Computed values

orthorhombic Mg2FeIrGe2 in #72 / r2SCAN / N(EF) with SOC 0.22 per eV per atom